Computed values

PBEsol gives GeSi2 (P-3m1) a unit cell volume of 125.0 Å³ and a number of formula units Z of 2.
r2SCAN gives trigonal zinc oxide (ZnO) (P3m1) a unit cell volume of 141.7 Å³, a number of formula units Z of 6 and a volume per atom of 11.80 Å³.
r2SCAN predicts that Hf2CoCuSn2 (P3m1) has a volume of the conventional unit cell (Z = 1) of 109.4 Å³.
r2SCAN gives NbMn2Pd9 (P4/mmm) a volume of the unit cell (12 atoms) of 180.2 Å³ and a volume per atom of 15.02 Å³.
r2SCAN predicts that orthorhombic lithium tantalate (LiTaO3) (Pnna) has a unit cell volume (20 atoms) of 221.4 Å³.
r2SCAN predicts that Ni3InC (Pm-3m) has a cell volume (Z = 1) of 56.51 Å³ and a volume per atom of 11.30 Å³.
r2SCAN gives tetragonal InNi2La2 (P4/mbm) a unit cell volume of 225.0 Å³, a number of formula units Z of 2 and a volume per atom of 22.50 Å³.
MACE-MPA-0 (machine-learned potential) predicts that wurtzite HgTe (P63mc) has a unit-cell volume (Z = 2) of 148.3 Å³.
revPBE gives tetragonal zirconium monosulfide (ZrS) (P4/nmm) a conventional cell volume of 72.68 Å³ and a number of formula units Z of 2.
r2SCAN gives tetragonal plutonium oxybromide (PuOBr) (P4/nmm) a unit cell volume of 131.8 Å³, a number of atoms in the cell of 6 and a volume per atom of 21.97 Å³.
r2SCAN predicts that Mn3TiN3 (P4/nmm) has a cell volume (70 atoms) of 720.3 Å³ and a volume per atom of 10.29 Å³.
HSE06 gives orthorhombic LaScO3 (Pnma) a cell volume (Z = 4) of 265.0 Å³.
r2SCAN+rVV10 gives Ca6Rh (C2/m) a cell volume V (14 atoms) of 522.2 Å³.
r2SCAN gives double perovskite YBa2SbO6 (Fm-3m) a unit cell volume (Z = 4) of 600.0 Å³.
SevenNet-0 (machine-learned potential) gives hexagonal FeBaO3 (P6_3/mmc) a conventional cell volume (Z = 2) of 144.4 Å³ and a volume per atom of 14.44 Å³.
AM05 gives BaSrNi2Si2 (Imma) a unit cell volume of 581.5 Å³, a number of formula units Z of 4 and a volume per atom of 24.23 Å³.